Fe-Co compound Fe₄Co (No. 139) / r²SCAN / elastic shear modulus: 93.9 GPa / elastic modulus (E): 242 GPa / Poisson ratio (ν): 0.29 / density: 8.12 g/cm^3 / universal anisotropy: 0.65
La₂SnSe (lanthanum tin selenide) (No. 141) / r2SCAN+rVV10 / elastic shear modulus: 33 GPa / elastic modulus (E): 84 GPa
Li₃RhF₆ (lithium rhodium fluoride) (No. 148) / r²SCAN / elastic shear modulus: 21.9 GPa / elastic modulus (E): 58.2 GPa / Poisson ratio (ν): 0.33 / density: 3.76 g/cm^3 / bulk modulus under hydrostatic loading: 56.6 GPa / universal anisotropy: 1.1
Y-Mg-Rh compound Y₂MgRh₂ (No. 71) / r²SCAN / elastic shear modulus: 31.8 GPa / elastic modulus (E): 86.0 GPa / Poisson ratio (ν): 0.35 / density: 6.51 g/cm^3 / bulk modulus under hydrostatic loading: 96.7 GPa / universal anisotropy: 0.65
Ba-Ag-In compound Ba₅AgIn₄ (No. 123) / r²SCAN / elastic shear modulus: 14.1 GPa / elastic modulus (E): 35.6 GPa / Poisson ratio (ν): 0.26 / density: 5.50 g/cm^3 / bulk modulus under hydrostatic loading: 24.9 GPa / universal anisotropy: 0.95
Sr₃Te₂O₉ (No. 194) / r²SCAN / elastic shear modulus: 32.3 GPa / elastic modulus (E): 85.4 GPa / Poisson ratio (ν): 0.32 / density: 5.67 g/cm^3 / bulk modulus under hydrostatic loading: 80.3 GPa / universal anisotropy: 2.6
CaSb₂O₄ (No. 135) / r²SCAN / elastic shear modulus: 15 GPa / elastic modulus (E): 39 GPa
Zn₂SnGeP₄ (No. 82) / r²SCAN / elastic shear modulus: 49 GPa / elastic modulus (E): 121 GPa
Ti-Mn-Pt compound TiMnPt₂ (No. 123) / r²SCAN / elastic shear modulus: 88 GPa / elastic modulus (E): 230 GPa
MnSc₂TiO₆ (manganese scandium titanium oxide) (No. 146) / r2SCAN+U / elastic shear modulus: 76.1 GPa / elastic modulus (E): 200 GPa / Poisson ratio (ν): 0.31 / density: 4.24 g/cm^3 / bulk modulus under hydrostatic loading: 175 GPa / universal anisotropy: 0.26
Hf5Ti12Pd6Cu2 (I4/mmm) / GGA-PBEsol / elastic shear modulus: 59 GPa / elastic modulus (E): 157 GPa
Sr₂HfO₄ (strontium hafnium oxide) (No. 61) / r²SCAN / elastic shear modulus: 58 GPa / elastic modulus (E): 152 GPa
Fe-Ni compound Fe₄Ni₃ (No. 2) / r²SCAN / elastic shear modulus: 62 GPa
CuNiRhS₄ (copper nickel rhodium sulfide) (No. 74) / r²SCAN / elastic shear modulus: 45.9 GPa / elastic modulus (E): 122 GPa / Poisson ratio (ν): 0.32 / density: 5.18 g/cm^3 / bulk modulus under hydrostatic loading: 116 GPa / universal anisotropy: 0.04
Ti-Mn-Ga compound Ti₇Mn₈Ga (No. 160) / r²SCAN / elastic shear modulus: 31 GPa / elastic modulus (E): 70 GPa
La3Zn3Si (Imm2) / r²SCAN / elastic shear modulus: 24.8 GPa / elastic modulus (E): 64.5 GPa / Poisson ratio (ν): 0.30 / density: 5.91 g/cm^3 / bulk modulus under hydrostatic loading: 53.4 GPa / universal anisotropy: 0.39